Simulation summary

Ti3S3Se2Te (space group R3), under 0.5 GPa by PBEsol+DMFT -> electronic heat capacity coefficient γ 6.012 mJ/(mol K²)
FeNiAl2 (space group P4/mmm) by r2SCAN -> energy above hull 51 meV/atom, cohesive energy 4.56 eV/atom, states at Fermi level 0.51 per eV per atom, unenhanced Sommerfeld coefficient 4.84 mJ/(mol K²), density 5.95 g/cm³
HfNb (space group P4/nmm) by r2SCAN -> energy above hull 53 meV/atom, cohesive energy 6.34 eV/atom, states at Fermi level 1.40 per eV per atom, unenhanced Sommerfeld coefficient 6.60 mJ/(mol K²), density 11.19 g/cm³, formation energy with spin-orbit coupling 0.050 eV/atom
Ba2Zn2AsPO (space group Cm) by r2SCAN -> isochoric heat capacity (50 K) 60.9 J/(mol K), isochoric heat capacity (100 K) 114.8 J/(mol K), isochoric heat capacity (200 K) 153.3 J/(mol K), isochoric heat capacity (298 K) 163.8 J/(mol K), isochoric heat capacity (600 K) 171.5 J/(mol K), isochoric heat capacity (1000 K) 173.6 J/(mol K)
Cs3Rb2IrO6 (space group C2/m) by r2SCAN -> energy above hull 9 meV/atom, cohesive energy 3.59 eV/atom, states at Fermi level 0.47 per eV per atom, unenhanced Sommerfeld coefficient 13.3 mJ/(mol K²), density 5.78 g/cm³, formation energy with spin-orbit coupling -1.291 eV/atom
HfPdAu (space group I4mm) by r2SCAN -> energy above hull 0.0 meV/atom, cohesive energy 5.44 eV/atom, states at Fermi level 0.33 per eV per atom, unenhanced Sommerfeld coefficient 2.37 mJ/(mol K²), density 15.21 g/cm³, formation energy with spin-orbit coupling -0.827 eV/atom
La2Fe2I (space group P63/mmc) by r2SCAN+rVV10 -> energy above hull 71 meV/atom, cohesive energy 4.40 eV/atom, states at Fermi level 0.36 per eV per atom, unenhanced Sommerfeld coefficient 4.30 mJ/(mol K²), density 6.44 g/cm³, formation energy with spin-orbit coupling -0.443 eV/atom
Ti3SiN (space group Cmcm) by r2SCAN -> energy above hull 0.0 meV/atom, cohesive energy 5.99 eV/atom, states at Fermi level 0.46 per eV per atom, unenhanced Sommerfeld coefficient 5.45 mJ/(mol K²), density 4.74 g/cm³
V3AuN (space group Imma) by r2SCAN -> energy above hull 34 meV/atom, cohesive energy 5.14 eV/atom, states at Fermi level 0.54 per eV per atom, unenhanced Sommerfeld coefficient 6.35 mJ/(mol K²), density 9.58 g/cm³, formation energy with spin-orbit coupling -0.714 eV/atom
TaAgNiCu (space group I-4m2), fixed TaRhNiCu cell by PBEsol+DMFT -> electronic heat capacity coefficient γ 11.116 mJ/(mol K²)
PuCdBiSb (space group Pmmm) by r2SCAN+rVV10 -> energy above hull 7 meV/atom, cohesive energy 3.08 eV/atom, states at Fermi level 0.85 per eV per atom, unenhanced Sommerfeld coefficient 8.00 mJ/(mol K²), density 11 g/cm³, formation energy with spin-orbit coupling -0.457 eV/atom
Ba3SrAs2N (space group Immm) by r2SCAN+rVV10 -> energy above hull 70 meV/atom, cohesive energy 3.93 eV/atom, states at Fermi level 0.54 per eV per atom, unenhanced Sommerfeld coefficient 8.89 mJ/(mol K²), density 5.06 g/cm³
Zr2RuAl3 (space group P63/mmc) by r2SCAN -> energy above hull 3 meV/atom, cohesive energy 5.43 eV/atom, states at Fermi level 0.58 per eV per atom, unenhanced Sommerfeld coefficient 8.16 mJ/(mol K²), density 5.90 g/cm³
1T-chromium diselenide (CrSe2) by r2SCAN+rVV10 -> energy above hull 43 meV/atom, cohesive energy 3.70 eV/atom, states at Fermi level 0.49 per eV per atom, unenhanced Sommerfeld coefficient 3.48 mJ/(mol K²), density 5.74 g/cm³
Hf4Ta2Nb2Si3Ge (space group C2) by PBEsol+DMFT -> electronic heat capacity coefficient γ 12.90 mJ/(mol K²)
Ti8CN4 (space group R-3m) by r2SCAN -> energy above hull 31 meV/atom, cohesive energy 6.40 eV/atom, states at Fermi level 0.53 per eV per atom, unenhanced Sommerfeld coefficient 16.1 mJ/(mol K²), density 4.94 g/cm³
Sc2MoO5 (space group C2/m) by PET-MAD, harmonic, on a structure that the potential relaxed and DFT didn't -> ratio of the lowest phonon gap's upper edge to its lower (1 if there is no gap) by a learned potential 1, zero-point energy by a learned potential 66.6 meV per atom, vibrational entropy at 298 K by a learned potential 137.6 J/(mol K)
Hf4Mn (space group Ibam) by PBEsol+DMFT -> electronic heat capacity coefficient γ 20.640 mJ/(mol K²)
Pd4PtSe (space group C2/m) by PBEsol+DMFT -> electronic heat capacity coefficient γ 11.286 mJ/(mol K²)
DyIrSi3 (space group I4mm) by r2SCAN (remark: 4f levels left out) -> energy above hull 25 meV/atom, states at Fermi level 0.25 per eV per atom, unenhanced Sommerfeld coefficient 2.90 mJ/(mol K²), density 8.59 g/cm³, formation energy with spin-orbit coupling -0.827 eV/atom
MoZr2N (space group C2/m) by PBEsol+DMFT -> electronic heat capacity coefficient γ 7.624 mJ/(mol K²)
β-triuranium octaoxide (U3O8) by r2SCAN+U -> vibrational entropy (50 K) 22 J/(mol K), vibrational entropy (100 K) 76 J/(mol K), vibrational entropy (200 K) 183 J/(mol K), vibrational entropy (298 K) 266 J/(mol K), vibrational entropy (600 K) 438 J/(mol K), vibrational entropy (1000 K) 573 J/(mol K) [experiment: U3O8 (Amm2): standard entropy = 282 J/(mol K) (298 K)]
Nb5Se8 (space group P63/mmc) by r2SCAN -> energy above hull 0.0 meV/atom, cohesive energy 5.07 eV/atom, states at Fermi level 0.34 per eV per atom, unenhanced Sommerfeld coefficient 10.4 mJ/(mol K²), density 6.53 g/cm³
beta-molybdenum diboride (MoB2) (space group R-3m) by r2SCAN -> isochoric heat capacity (50 K) 2.4 J/(mol K), isochoric heat capacity (100 K) 12.6 J/(mol K), isochoric heat capacity (200 K) 33.0 J/(mol K), isochoric heat capacity (298 K) 47.4 J/(mol K), isochoric heat capacity (600 K) 65.4 J/(mol K), isochoric heat capacity (1000 K) 71.1 J/(mol K)